Calculated properties

With the study of adsorption in HSE06 (starting from r2SCAN+rVV10's structures), we obtain for the (121) face of PtS (P4₂/m) a ΔE_O* (HSE06) of 1.63 eV, a HSE06 adsorption energy of CO of -1.81 eV and a ΔE_ads(O) − ΔE_ads(CO) (HSE06) of 3.44 eV.
With the study of adsorption in HSE06 (starting from r2SCAN's structures), we obtain for the (110) face of CuHfGe (I4/mmm) a ΔE_O* (HSE06) of -1.00 eV.
With the study of adsorption in HSE06 (starting from r2SCAN+rVV10's structures), we obtain for the (001) surface of Ba3AlSb3 (Cmce) a ΔE_O* (HSE06) of 0.17 eV, a ΔE_S* (HSE06) of -0.98 eV and a HSE06 adsorption energy of O relative to that of S of 1.15 eV.
Calculations on the (011̄5) face of Ga₂Sm₂Te (R3̄m) with the study of adsorption in HSE06 (starting from r2SCAN's structures) yield a ΔE_O* (HSE06) of -1.32 eV, a ΔE_S* (HSE06) of -2.14 eV and a HSE06 adsorption energy of O relative to that of S of 0.82 eV.
With the study of adsorption in HSE06 (starting from r2SCAN's structures), we obtain for the (0001) face of Al₄In (P3̄) a ΔE_O* (HSE06) of 0.79 eV.
Calculations on the (0001) face of Pt₈Ca₂P (P6̄m2) with the study of adsorption in HSE06 (starting from r2SCAN's structures) yield a ΔE_O* (HSE06) of -0.07 eV, a HSE06 adsorption energy of OH of -0.17 eV and a ΔE_ads(O) − ΔE_ads(OH) (HSE06) of 0.10 eV.